Calculated properties

| Formula | Space group | Method | Result |
|---|---|---|---|
| Zn7S3Te4 | Imm2, #44 | MACE-MPA-0 (machine-learned potential) | cell volume V 713.7 Å³; number of formula units Z 2 |
| LiNiO2 | C2/m, #12 | hybrid DFT (HSE06) | cell volume V 199.0 Å³; number of atoms in the cell 24 |
| RbAg2InBr6 | R3, #146 | r2SCAN+rVV10 | cell volume V (hexagonal axes) 907.2 Å³; number of formula units Z 3; volume per atom 30.24 Å³ |
| K2TeI2Br2 | Fmmm, #69 | TM | cell volume V 1042 Å³; number of formula units Z 4 |
| GaAlPSb | Pmm2, #25 | DFT (PBEsol) | cell volume V 97.13 Å³; number of formula units Z 1 |
| InCuS | Cmme, #67 | DFT (LDA) | cell volume V 299.4 Å³; number of formula units Z 4 |
| antifluorite Mg2Pb | - | BEEF-vdW | cell volume V 341.9 Å³; number of formula units Z 4 |
| Si3Ge3N8 | R3, #146 | DFT (r2SCAN) | cell volume V (hexagonal axes) 436.9 Å³; number of formula units Z 3; volume per atom 10.40 Å³ |
| Li5Ni4AlTi2O12 | C2 | DFT (r2SCAN) | cell volume V (48 atoms) 410.9 Å³; volume per atom 8.560 Å³ |
| Zr2Pd3NiAl2 | P3m1, #156 | DFT (r2SCAN) | cell volume V 131.7 Å³; number of formula units Z 1 |
| Ba2LaBiO6 | R-3, #148 | revTPSS | cell volume V (hexagonal axes, Z = 3) 514.7 Å³ |
| LiZnP | F-43m | DFT (r2SCAN) | cell volume V (Z = 4) 181.9 Å³; volume per atom 15.16 Å³ |
| Re2Fe7 | P-3m1 | DFT (r2SCAN) | cell volume V (9 atoms) 109.8 Å³ |
| Na3N | P6_3/mmc, #194 | DFT (PBEsol) | cell volume V (Z = 2) 129.0 Å³ |
| TlMnRuO6 | P312, #149 | DFT (r2SCAN) | cell volume V 104.0 Å³; number of atoms in the cell 9; volume per atom 11.56 Å³ |
| LaAgBiF | P4/nmm, #129 | PET-MAD-S 1.6 (machine-learned potential) | cell volume V (8 atoms) 177.4 Å³; volume per atom 22.17 Å³ |